formula; space group; theory; remark; result
Ti2ZnN; Cmcm, no. 63; SevenNet-l3i5 (machine-learned potential); -; "volume of the conventional unit cell 205.5 Å³; number of formula units Z 4; volume per atom 12.85 Å³"
PbBi2O6; P312, no. 149; r2SCAN+rVV10; -; unit cell volume (Z = 1) 132.8 Å³
CsK2AlO3; C2/m, no. 12; DFT (r2SCAN); -; "unit cell volume 527.8 Å³; number of atoms in the cell 28"
ScZn4Ga2; P2/m, no. 10; r2SCAN+D3(BJ)-ATM; -; "unit cell volume 111.1 Å³; number of formula units Z 1; volume per atom 15.88 Å³"
YReFe2Si2; Cmmm, no. 65; optB88-vdW; -; unit cell volume (12 atoms) 180.8 Å³
Pb2Mg2SSe3; P3m1, no. 156; DFT (r2SCAN); -; "unit cell volume 246.9 Å³; number of formula units Z 1; volume per atom 30.86 Å³"
Tl4LaNp3O12; Im-3m, no. 229; DFT (r2SCAN); -; "unit cell volume (Z = 2) 662.0 Å³; volume per atom 16.55 Å³"
Fe5Ge3; I4/mcm, no. 140; DFT (r2SCAN); -; "cell volume 410.5 Å³; number of atoms in the cell 32; volume per atom 12.83 Å³"
Fe3Zn4; I4/mmm, no. 139; DFT (r2SCAN); -; "cell volume (14 atoms) 182.4 Å³; volume per atom 13.03 Å³"
Sr4YSc7O16; Pm, no. 6; hybrid DFT (HSE06); doubtful: the cell isn't fully relaxed; "unit cell volume 355.4 Å³; number of formula units Z 1; volume per atom 12.69 Å³"
K2VSbSe2S3; Ama2; r2SCAN+rVV10; -; "cell volume 1041 Å³; number of formula units Z 4; volume per atom 28.91 Å³"
BaSr3Al2Nb2O12; I4mm; DFT (PBEsol); -; volume of the unit cell (40 atoms) 485.1 Å³
Fe3Co2Ni; P4/mmm; DFT (PBE); -; cell volume (6 atoms) 69.04 Å³
WTiMo2O8; Cm, no. 8; DFT (r2SCAN); -; cell volume (24 atoms) 300.4 Å³
YZrAu; P21/m; DFT (r2SCAN); -; "unit cell volume 143.8 Å³; number of formula units Z 2"
ZrNbN2; P-6, no. 174; DFT (PBEsol); -; "cell volume 144.2 Å³; number of formula units Z 3"